With r²SCAN, we obtain for monoclinic cesium tetraiodocadmate (No. 11) an elastic Debye temperature of 78.88 K.
Calculations on TiSiO4 (Pnc2) with PET-MAD-S 1.6+D3(BJ) (machine-learned potential) yield a shear modulus (Hill average) of 125.7 GPa, a Young's modulus (Hill average) of 326.6 GPa, a Poisson's ratio (Hill average) of 0.299, a longitudinal speed of sound in a polycrystal of 9.970 km/s, a transverse speed of sound in a polycrystal of 5.335 km/s and an elastic Debye temperature of 860.2 K.
Calculations on Zr substituting for Y (Zr_{Y}) in spinel MgY2S4 (at the allowed chemical potentials that minimize its formation energy) with r²SCAN with HSE06 band edges (remark: further charges may be stable) yield a formation energy with Fermi level in mid gap of -0.61 eV.
Calculations on Mg6ScLa (No. 123) with r²SCAN yield a wavelength (dip in reflectance) of 430 nm and a reflectance (dip in reflectance) of 43 %.
Calculations on Al3Rh2NiZrHf2 (No. 38) with r²SCAN yield a quadrupole coupling size (Zr) of 20.7 MHz, a highest NQR line (Zr) of 6.00 MHz, a field gradient Vzz (Ni) of 2.88 ×10²¹ V/m², a field gradient's asymmetry (Ni) of 0.19, a quadrupole coupling size (Ni) of 11.3 MHz and a highest NQR line (Ni) of 5.67 MHz.
Calculations on positive charge carriers (holes) in cubic sodium bismuthide with r²SCAN+SOC (remark: The undoped crystal's own electrons and holes change the coefficient by 10 μV/K or more up to 10¹⁹ per cm³ at 300 K, up to 10²⁰ at 600 K and up to 10²⁰ at 900 K, and the second set's often at heavier doping and lower temperature too. Those values, of which some even have their sign reversed, hang on the gap, and on giving electrons and holes the same relaxation time. r2SCAN can close a real gap. HSE06 gives these bands no gap) yield a highest power factor over relaxation time (300 K) of 7.1 ×10¹⁰ W/(m K² s), a highest power factor over relaxation time (600 K) of 26 ×10¹⁰ W/(m K² s) and a highest power factor over relaxation time (900 K) of 45 ×10¹⁰ W/(m K² s).
With r²SCAN+U, we obtain for BaNi3V2O8(OH)2 (R-3m) (remark: without LO-TO splitting) a top optical phonon of 3259 cm-1.
Calculations on Lu on InAs(110) with r²SCAN with HSE06 band edges (remark: this method failed a lab check: a barrier's change between two contacts on one III–V crystal; this method failed a lab check: a barrier's change between two nitrides or other such compounds on Si or Ge) yield an electron barrier of -0.392 eV and a hole barrier of 0.641 eV.
With HSE06+SOC, we obtain for positive charge carriers (holes) in PdCs2C2 (No. 164) a Seebeck coefficient at 300 K (doping 1e+18 per cm³) of 689 μV/K, a Seebeck coefficient at 300 K (doping 1e+19 per cm³) of 491 μV/K, a Seebeck coefficient at 300 K (doping 1e+20 per cm³) of 294 μV/K and a Seebeck coefficient at 300 K (doping 1e+21 per cm³) of 102 μV/K.
With r²SCAN, we obtain for YPdPt2 (P4/mmm) a mean Bader basin volume (Y) of 12.5 Å³, a mean Bader basin volume (Pd) of 16.9 Å³ and a mean Bader basin volume (Pt) of 19.7 Å³.
With PET-OMat-S+D3(BJ) (machine-learned potential), we obtain for monoclinic SiAs (C2/m) (at 6 GPa) a lowest optical phonon at the zone centre (negative if imaginary) of 65.21 cm⁻¹.
Calculations on SnGaCa (No. 194) with r²SCAN+SOC (remark: The undoped crystal's own electrons and holes change the coefficient by 10 μV/K or more up to 10²⁰ per cm³ at 300 K, up to 10²⁰ at 600 K and up to 10²¹ at 900 K, and the second set's often at heavier doping and lower temperature too. Those values, of which some even have their sign reversed, hang on the overlap, and on giving electrons and holes the same relaxation time. r2SCAN can close a real gap. HSE06 gives these bands no gap) yield a undoped Seebeck coefficient (300 K) of -12 μV/K, a undoped Seebeck coefficient (600 K) of -26 μV/K and a undoped Seebeck coefficient (900 K) of -36 μV/K.
Calculations on a Cu(111) coating on rock salt-structured TaN(110) with r²SCAN+rVV10 yield a spacing of 2.20 Å.
With r²SCAN with HSE06 band edges, we obtain for N substituting for Te (N_{Te}) in wurtzite beryllium telluride (at the allowed chemical potentials that minimize its formation energy) a formation energy with Fermi level at valence band top (charge 0) of 2.93 eV and a formation energy with Fermi level at valence band top (charge -1) of 3.05 eV.
With r²SCAN+rVV10, we obtain for CuI (P-3m1) a calculated band gap of 2.1 eV. Measurements on CuI (F-43m) find a band gap of 3.0 eV (approximate).
Calculations on the 193Ir Mössbauer spectrum of MgIr2Cu (C2/m) with r²SCAN yield an isomer shift against Ir metal (Ir) of 0.24 mm/s.